Au1 Cs2 F6 Rb1 (Fm-3m, #225) by r²SCAN -> energy above hull (E_hull) 42 meV per atom, crystal binding energy relative to isolated atoms 3.36 eV/atom, volumetric mass density 5.16 g/cc, formation energy per atom including spin-orbit coupling -2.292 eV/atom
alpha-LaS₂, for T = 300 K by r²SCAN -> phonon thermal conductivity 3.0 W/(m·K), isotopically pure lattice thermal conductivity 3.0 W/(m·K), κ_ph with boundary scattering for 100 nm grains 2.2 W/(m·K), phonon thermal diffusivity 1.8 mm²/s, C_V/V 1.64 MJ/(m³ K), heat-capacity-weighted mean anharmonic linewidth relative to frequency (%) 1.7
Ge1 Nb1 Ru1 (Ima2, #46) by r²SCAN -> enthalpy of formation -0.47 eV/atom
Ag1 Ga1 O1 S1 (P2₁/c, #14), p-type carriers by HSE06 + SOC -> 900 K Seebeck coefficient when doped to 1e+18 carriers per cubic centimeter 804 μV K⁻¹, 900 K Seebeck coefficient when doped to 1e+19 carriers per cubic centimeter 605 μV K⁻¹, 900 K Seebeck coefficient when doped to 1e+20 carriers per cubic centimeter 407 μV K⁻¹, 900 K Seebeck coefficient when doped to 1e+21 carriers per cubic centimeter 208 μV K⁻¹
Ca1 Ni1 Zn11 (C2/m, #12) by r²SCAN -> main component V_zz of the EFG tensor at Ca -0.93 ×10²¹ V/m², asymmetry parameter of the electric field gradient at Ca 0.30, magnitude of e²qQ/h at the Ca site 0.922 MHz, highest nuclear quadrupole resonance frequency of calcium 0.196 MHz
Ca3 Ga8 Pt3 (C2/m, #12) by r²SCAN -> N(E_F) including spin-orbit coupling 0.32 per eV per atom
Na1 O6 Pd1 Sr3 (R-3c, #167) by r²SCAN (remark: metallic, and in good metals electrons carry most of the heat) -> B/G 1.91, v_l 5.75 km/s, shear-wave speed c_s 3.19 km/s, average sound velocity 3.56 km/s, Debye temperature θ_D 440 K, glass limit of κ_lat 1.2 W/(m·K)
Cu2 La1 Pt3 (P6/mmm, #191) by r²SCAN -> bulk modulus B_0 167 GPa
Bi3 La6 Sb2 Te1 (C2/m, #12) by r2SCAN+rVV10 -> ρ × λ (worst axis) 57.7 ×10⁻¹⁶ Ω m²
Ca2 K3 O6 Rh1 (C2/m, #12) by r²SCAN -> energy above hull (E_hull) 5 meV per atom, crystal binding energy relative to isolated atoms 4.36 eV/atom, volumetric mass density 3.75 g/cc
Li6 O1 Te2 (P-3m1, #164) by r²SCAN -> volume 16.4 Å3/atom
moganite (SiO₂) by r²SCAN -> hole effective mass m_h* harmonically averaged over directions 3.079 m_e